Simulation summary

With r²SCAN, we obtain for C6Cs2N6OsZn (Fm-3m) a Pugh's ductility index (B/G) of 6.34, a longitudinal sound velocity of 4.54 km/s, a shear wave velocity of 1.64 km/s, a mean acoustic wave velocity of 1.86 km/s, a T_Debye of 209 K and a minimal lattice thermal conductivity (k_min) of 0.62 W m-1 K-1.
With r2SCAN+rVV10, we obtain for Br4Cl3Ta3Te (P3m1) a mean Bader basin volume V_Bader of Ta of 14.2 Å³, a mean Bader basin volume V_Bader of Te of 34.8 Å³, a mean Bader basin volume V_Bader of Br of 32.0 Å³ and a mean Bader basin volume V_Bader of Cl of 27.2 Å³.
Calculations on O6Si2SnZn (C2/c) with r²SCAN yield a bulk modulus B_0 of 80 GPa.
With r²SCAN, we obtain for Al3Zn3Zr2 (Pmmm) a NN Zn–Al separation of 2.83 angstrom and a NN Zr–Al separation of 2.85 angstrom.
Calculations on F6Tl2U (Immm) with HSE yield a computed minimum direct energy gap of 3.42 eV.
Calculations on Ag2Sc3Zr (P4/mmm) with r²SCAN yield a computed band gap of 0.0 eV.
With PBEsol, with the gap widened to HSE06's, we obtain for rock-salt BaO (Fm-3m) an optical dielectric constant ε_∞ with the gap opened to match HSE06 of 3.7 and a static permittivity ε_s (HSE06-corrected band gap) of 161.0.
With HSE, we obtain for AsO5PuRb (C2/c) a computed minimum direct energy gap of 2.74 eV.
With r2SCAN+U, we obtain for AsClO2V (P2_1/m) a computed minimum direct energy gap of 2.86 eV.
Calculations on BaTiF5 (C2/c) with r2SCAN+U yield a frequency of the highest phonon mode of 672 cm⁻¹, a highest long-wavelength LO phonon frequency ω_LO of 672 cm⁻¹, a phonon band centre of 238 cm⁻¹, a Debye temperature θ_D from the average phonon frequency of 456 K, a maximum phonon gap of 8 cm⁻¹ and a ZPE of 44.2 meV per atom.
With HSE, we obtain for CaEu2YbAs2O (Immm) a computed band gap of 0.1 eV.
With r2SCAN+rVV10, we obtain for AcCe2Rb3Se6 (C2/m) a largest spin magnetic moment in an atom-centered sphere of 1.02 μ_B.